Computed values

Task: estimate the LDA result for orthorhombic Pd₅Hg intermetallic [Cmmm, #65].
Answer: unit-cell volume (Z = 2) 179.5 Å³